{"compound": "Li2SrCaSb2", "space_group": "P-3m1, trigonal", "method": "hybrid DFT (HSE06)", "unit cell volume [Å³]": 157.3, "number of formula units Z": 1}
{"compound": "La3Fe2Sb6", "space_group": "Cmme, orthorhombic", "method": "DFT (r2SCAN)", "unit cell volume [Å³]": 1206, "number of atoms in the cell": 44}
{"compound": "delafossite CuInO2", "space_group": "R-3m", "method": "DFT (PBEsol)", "unit cell volume (hexagonal axes) [Å³]": 164.2, "number of atoms in the cell": 12}
{"compound": "Ba3Sn2O7", "space_group": "Cmmm, orthorhombic", "method": "rigid-ion Morse (force field)", "unit cell volume [Å³]": 360.3, "number of formula units Z": 2, "volume per atom [Å³]": 15.01}
{"compound": "GeSiTe3", "space_group": "P-31m, trigonal", "method": "hybrid DFT (HSE06)", "unit cell volume (Z = 2) [Å³]": 301.3}
{"compound": "KBrF2", "space_group": "P6_3/mmc, hexagonal", "method": "DFT (PBEsol)", "unit cell volume (Z = 2) [Å³]": 190.6, "volume per atom [Å³]": 23.82}
{"compound": "CaPdNiP2", "space_group": "I-4m2, tetragonal", "method": "DFT-LDA", "unit cell volume (10 atoms) [Å³]": 147.6}
{"compound": "RbPbI3", "space_group": "Pnma", "method": "r²SCAN+rVV10", "unit cell volume [Å³]": 846.8, "number of atoms in the cell": 20, "volume per atom [Å³]": 42.34}
{"compound": "LaRhIn", "space_group": "P-62m", "method": "PET-OMat-S (machine-learned potential)", "unit cell volume (Z = 3) [Å³]": 212.1}
{"compound": "BiNbSbSe6", "space_group": "P1, triclinic", "method": "r²SCAN+rVV10", "unit cell volume (72 atoms) [Å³]": 1868}
{"compound": "Mo2Cr2CN3", "space_group": "P3m1, trigonal", "method": "DFT (PBEsol)", "unit cell volume [Å³]": 72.04, "number of formula units Z": 1, "volume per atom [Å³]": 9.005}
{"compound": "Zn7Ni11AlCmO32", "space_group": "Cm, monoclinic", "method": "r²SCAN+U", "unit cell volume [Å³]": 1034, "number of atoms in the cell": 104}